| formula | symmetry | case | functional | remark | result |
|---|---|---|---|---|---|
| wurtzite BP | - | mobile electrons | r²SCAN + SOC | - | Seebeck coefficient at 300 K (doping 1e+18 per cm³) -422 μV/K; Seebeck coefficient at 300 K (doping 1e+19 per cm³) -230 μV/K; Seebeck coefficient at 300 K (doping 1e+20 per cm³) -97 μV/K; Seebeck coefficient at 300 K (doping 1e+21 per cm³) -45 μV/K |
| NbS4 | C2/c, No. 15 | - | GW (G₀W₀@r²SCAN) | - | calculated band gap 1.86 eV |
| NiSi (210) covered by Pb (111) | - | - | r²SCAN+rVV10 | - | work of separation 1.59 J/m²; work of adhesion (at most twice the metal's surface energy) 0.93 J/m²; contact angle 0 degrees; spacing 1.89 Å |
| Al0.5625Ga0.4375P0.25Sb0.75–In0.0625Al0.9375As0.9375Sb0.0625 heterointerface, pseudomorphic on InP(110) | - | - | HSE06 + SOC | - | hole barrier from the first layer into the second 0.692 eV; calculated first layer's gap 1.124 eV; calculated second layer's gap 1.744 eV |
| CaSiB2O6 | R-3, No. 148 | Ge_B center | r²SCAN with HSE06 band edges | - | transition level above valence band (+1/-1) 4.99 eV; transition level below conduction band (+1/-1) 2.86 eV |
| W2Ag3Na3O6F6 | R-3, No. 148 | v_O center | r²SCAN with HSE06 band edges | further charges may be stable | transition level above valence band (+2/0) 1.30 eV; transition level below conduction band (+2/0) 2.72 eV; transition level above valence band (0/-1) 2.73 eV; transition level below conduction band (0/-1) 1.29 eV; transition level above valence band (-1/-2) 3.88 eV; transition level below conduction band (-1/-2) 0.14 eV |
| BiSr4AsO | I4mm, No. 107 | mobile electrons | r²SCAN + SOC | - | Seebeck coefficient at 600 K (doping 1e+18 per cm³) -450 μV/K; Seebeck coefficient at 600 K (doping 1e+19 per cm³) -258 μV/K; Seebeck coefficient at 600 K (doping 1e+20 per cm³) -107 μV/K |
| Zr2RhCo | R-3m | - | PET-OMat-S (machine-learned potential) | - | bulk modulus 150 GPa |